{"formula": "NbMoS4", "sg": "P-3m1", "xc": "r²SCAN+D3(BJ)", "unit cell volume (12 atoms) [Å³]": 223.4, "volume per atom [Å³]": 18.62}
{"formula": "monoclinic CrSnO₄", "sg": "#12", "xc": "r²SCAN+U", "unit cell volume [Å³]": 130.2, "number of formula units Z": 2, "volume per atom [Å³]": 10.85}
{"formula": "HfC2", "sg": "P6/mmm", "xc": "HISS", "unit cell volume [Å³]": 28.08, "number of atoms in the cell": 3}
{"formula": "tetragonal BaIrRhP₂", "sg": "#119", "xc": "PBEsol", "unit cell volume [Å³]": 192.7, "number of formula units Z": 2}